Computed values

Compound & Space group & Method & Logarithmic mean energy of the phonons that couple [meV] & London penetration depth without defects in r2SCAN [nm] & Coherence length without defects in r2SCAN [nm] & Spread of the superconducting gap over the Fermi surface in r2SCAN [%] & Product of λ and the phonons' mean square energy in r2SCAN [meV²] \\
\hline
Ge1 Nb1 Pt1 & #62 & r2SCAN & 8.4 & 103 & 27 & 44 & 152 \\